strontium calcium telluride (Sr₂CaTe₃) (#71) by r²SCAN+rVV10 => isochoric heat capacity (50 K) 75.6 J/(mol K), isochoric heat capacity (100 K) 121.8 J/(mol K), isochoric heat capacity (200 K) 141.6 J/(mol K), isochoric heat capacity (298 K) 145.8 J/(mol K), isochoric heat capacity (600 K) 148.8 J/(mol K), isochoric heat capacity (1000 K) 149.4 J/(mol K)
BiIn2Te4 (P4/nnc) by r²SCAN+rVV10 => vibrational entropy (50 K) 74.9 J/(mol K), vibrational entropy (100 K) 161.0 J/(mol K), vibrational entropy (200 K) 270.2 J/(mol K), vibrational entropy (298 K) 337.4 J/(mol K), vibrational entropy (600 K) 457.8 J/(mol K), vibrational entropy (1000 K) 546.7 J/(mol K)
ZrGeO4 (I41/a) by DFT (PBEsol) => mean linear thermal expansion coefficient at 300 K 4.432 10⁻⁶/K, mean Grüneisen parameter at 300 K 1.020, heat capacity at constant pressure at 300 K 108.84 J/(mol K), entropy at 298.15 K 96.54 J/(mol K)
Bi-substituted Pd₂Al₃ (1 of 12 Al sites) by r2SCAN meta-GGA (remark: it fails the test of stability) => volume change on forming from the elements 0.08 %, heat of formation -0.7088 eV/atom, energy above competing phases 0.0853 eV/atom
ordered Ga₀.₇₅Al₀.₂₅P (#121) by r2SCAN meta-GGA => isochoric heat capacity (50 K) 8.2 J/(mol K), isochoric heat capacity (100 K) 20.2 J/(mol K), isochoric heat capacity (200 K) 36.2 J/(mol K), isochoric heat capacity (298 K) 42.8 J/(mol K), isochoric heat capacity (600 K) 48.0 J/(mol K), isochoric heat capacity (1000 K) 49.2 J/(mol K)
VMn (Pm-3m), double counting: fixed, bands: r2scan, kelvin: 600 by r²SCAN+DMFT at 600 K with a fixed double counting => magnetic ions' share of the states at the poorer edge of the gap by DMFT, taken as 0 if there is no gap or a wide band sets it 0.00 %, electronic heat capacity coefficient by DMFT 1.4 mJ/(mol K²)
Ni₂CoSn intermetallic (#216) by PBEsol+DMFT => electronic heat capacity coefficient γ 10.436 mJ/(mol K²)
Mg₆AgSn intermetallic (#123) by r2SCAN meta-GGA => energy above hull 66 meV/atom, cohesive energy 2.15 eV/atom, states at Fermi level 0.34 per eV per atom, unenhanced Sommerfeld coefficient 6.32 mJ/(mol K²), density 3.67 g/cm³, formation energy with spin-orbit coupling -0.101 eV/atom
LaMg₂Zn₂ intermetallic (#139) by r2SCAN meta-GGA => energy above hull 21 meV/atom, cohesive energy 2.32 eV/atom, states at Fermi level 0.85 per eV per atom, unenhanced Sommerfeld coefficient 10.05 mJ/(mol K²), density 4.60 g/cm³
paracelsian (Al₂BaSi₂O₈) by r2SCAN meta-GGA => isochoric heat capacity (50 K) 35 J/(mol K), isochoric heat capacity (100 K) 84 J/(mol K), isochoric heat capacity (200 K) 159 J/(mol K), isochoric heat capacity (298 K) 209 J/(mol K), isochoric heat capacity (600 K) 281 J/(mol K), isochoric heat capacity (1000 K) 307 J/(mol K)
Y₂Ir₂Sn intermetallic (#71) by r2SCAN meta-GGA => energy above hull 22 meV/atom, cohesive energy 6.04 eV/atom, states at Fermi level 0.58 per eV per atom, unenhanced Sommerfeld coefficient 6.80 mJ/(mol K²), density 10.52 g/cm³, formation energy with spin-orbit coupling -0.876 eV/atom
niobium silicide (Nb₅Si₂) (#11) by PET-MAD, harmonic, on a structure that the potential relaxed and DFT didn't => ratio of the lowest phonon gap's upper edge to its lower (1 if there is no gap) by a learned potential 1.12, zero-point energy by a learned potential 42.1 meV per atom, vibrational entropy at 298 K by a learned potential 184.1 J/(mol K)